TaHfO3N (P21, #4) was studied in r2SCANh, where its unit cell volume (Z = 2) equals 133.1 Å³. Within PET-OMAD-S (machine-learned potential), HgCdMg2Te4 (P3m1, #156) is found to have a unit cell volume of 271.2 Å³ and a number of formula units Z of 1. NiPtCo2Fe2 (Amm2, #38) was studied in GGA-PBEsol, where its unit cell volume (Z = 2) equals 139.0 Å³ and its volume per atom equals 11.58 Å³. rock-salt TiN (Fm-3m) was studied in PET-MAD-S 1.6 (machine-learned potential), where its unit cell volume equals 76.33 Å³, its number of formula units Z equals 4 and its volume per atom equals 9.541 Å³. CoMgSc (Cmcm, #63) was studied in r²SCAN, where its unit cell volume (Z = 4) equals 226.4 Å³. Fe2RaS4 (I422, #97) was studied in r²SCAN, where its unit cell volume (Z = 2) equals 363.7 Å³. Co4HgCdO8 (F-43m, #216) was studied in CHGNet 0.3.0 (machine-learned potential), where its unit cell volume (56 atoms) equals 616.7 Å³. hafnium oxide (C2/m, #12) was studied in r²SCAN, where its unit cell volume equals 347.8 Å³ and its number of atoms in the cell equals 24. VSnO2 (R-3m) was studied in r²SCAN, where its unit cell volume (hexagonal axes, 12 atoms) equals 162.1 Å³. LiPtBa4 (C2/m, #12) was studied in HSE, where its unit cell volume equals 632.7 Å³, its number of formula units Z equals 2 and its volume per atom equals 52.72 Å³. Within optB88-vdW, γ-titanium aluminide is found to have a unit cell volume (Z = 1) of 32.68 Å³. Within GGA-PBEsol, SrAcIn (I4mm) is found to have a unit cell volume of 226.9 Å³ and a number of atoms in the cell of 6. InScYN3 (Imm2, #44) was studied in PET-OMat-S (machine-learned potential), where its unit cell volume equals 157.6 Å³ and its number of formula units Z equals 2. lanthanum lutetium oxide (P-3m1, #164) was studied in SevenNet-0 (machine-learned potential), where its unit cell volume (Z = 2) equals 145.0 Å³. AlTa2C (Cmcm, #63) was studied in GGA-PBEsol, where its unit cell volume equals 226.2 Å³, its number of formula units Z equals 4 and its volume per atom equals 14.14 Å³. Within GGA-PBEsol, Ti4C5 (I4/m, #87) is found to have a unit cell volume of 195.9 Å³ and a number of formula units Z of 2. VLu2O5 (I-4, #82) was studied in r2SCAN+U, where its unit cell volume equals 967.2 Å³ and its number of formula units Z equals 10. uranium oxysulfide (P4/nmm, #129) was studied in MACE-MPA-0 (machine-learned potential), where its unit cell volume (Z = 2) equals 96.58 Å³. Within LAK, Cd3V (Pm-3m, #221) is found to have a unit cell volume of 86.40 Å³, a number of atoms in the cell of 4 and a volume per atom of 21.60 Å³. GaZr (P4/mmm, #123) was studied in GGA-PBEsol, where its unit cell volume equals 36.34 Å³ and its number of formula units Z equals 1. Within r2SCAN+U, W2VNaO8 (P1, #1) is found to have a unit cell volume (Z = 1) of 138.5 Å³. SnSSe (P3m1, #156) was studied in PET-MAD-S 1.6+D3(BJ) (machine-learned potential), where its unit cell volume (Z = 2) equals 146.7 Å³. awaruite (Ni3Fe) was studied in GGA-PBEsol, where its unit cell volume (Z = 1) equals 42.43 Å³ and its volume per atom equals 10.61 Å³. Within r²SCAN, MoScO2 (P-1, #2) is found to have a unit cell volume of 892.1 Å³ and a number of atoms in the cell of 72.